Computed values

[DFT (PBE)] B1 LiCl: cell volume = 136.6 Å³, number of atoms in the cell = 8
[AM05+U] BeZn3S4 in P-43m: cell volume = 138.9 Å³, number of formula units Z = 1
[r2SCAN+D3(BJ)] InAl2P3 in P3m1: cell volume = 131.1 Å³, number of formula units Z = 1, volume per atom = 21.84 Å³
[DFT (r2SCAN)] LiSc6B8N3 in P-3m1, #164: cell volume = 185.4 Å³, number of atoms in the cell = 18
[DFT (r2SCAN)] Sr3Ru4Ge4 in I-43m: cell volume = 457.4 Å³, number of formula units Z = 2
[DFT (PBE)] Lu in P6_3/mmc, #194: cell volume (2 atoms) = 58.16 Å³
[DFT (PBEsol)] Ta in P2/m: cell volume = 212.9 Å³, number of atoms in the cell = 12
[r2SCAN+rVV10] LiIn3Al2As4Te2 in P-4m2, #115: cell volume = 330.1 Å³, number of atoms in the cell = 12, volume per atom = 27.51 Å³